First-principles data

Formula; Symmetry; System; Theory; Result
Ca2Pd2Si; Fdd2; -; DFT (r2SCAN); "color coordinate L* 79; CIELAB red-green coordinate a* 0.00; yellowness (b*) 8; C*ab 8"
PdV4S8 (palladium vanadium sulfide); I-4m2; -; DFT (r2SCAN); "average QTAIM charge of Pd 0.39 e; average QTAIM charge of V 1.55 e; average QTAIM charge of S -0.82 e"
zinc-blende gallium arsenide; F-43m; defect pair of Li in an interstitial position and C incorporated on the As sublattice; DFT (r2SCAN); pair binding energy for C_As^- + Li_i^+ -> (C_As–Li_i)^0 (positive means attraction) 0.24 eV
Ag3SiF8; C222; -; DFT (r2SCAN); "relative change in magnetic moment per unit volumetric strain, (dM/M)/(dV/V) 0.05; bulk modulus under hydrostatic loading 22.6 GPa"
Mn2VO5; C2/c; -; r2SCAN+U and HSE06; ωLO,max 932 1/cm
Au2CdGeS4; I-42m; on the lattice of Ag2CdGeS4; B1WC; computed lowest direct bandgap 0.364 eV
CsTl2VSe4 (cesium thallium vanadium selenide); I-42m; -; r2SCAN+rVV10 shifted to the HSE06 gap; "computed optical absorption onset relative to Eg 0.02 eV; threshold energy for direct absorption of 10 per micrometer 2.59 eV; direct-transition absorption coefficient α(589 nm) 0.00 per μm; maximum theoretical PV efficiency for a 0.5-micrometer-thick absorber (direct absorption only) 13.8 %"
SnMg2SiN4; I-42m; -; hybrid DFT (HSE06); me* 0.26 m_e